DFT results

Formula; Space group; Functional; Result
AgOCN; P21/m; r2SCAN+rVV10; unit-cell volume (Z = 2) 112.0 Å³
LaAlSe3; Pm-3m; r2SCAN; unit cell volume (5 atoms) 118.9 Å³
Y3AlSb4; R3m; SevenNet-0 (machine-learned potential); "conventional cell volume (hexagonal axes) 916.9 Å³; number of atoms in the cell 24"
Cs4TeO5; I4; r2SCAN; cell volume (20 atoms) 477.0 Å³